Simulation summary

| compound | case | functional | remark | electron Schottky barrier height shift, doped minus undoped [eV] |
|---|---|---|---|---|
| CoSi2(111) contact to Si(111) in the type-B epitaxial orientation, with bismuth substituted for silicon at the interface | 1.95×10¹⁴/cm² | r2SCAN | an idealized interface; this method failed its lab check | -0.28 |
| S_Si at the TiSi(010)/Si(110) interface | 1.59×10¹⁴/cm² | HSE06 | an idealized interface; the same calculation in r2SCAN failed its lab check | -0.05 |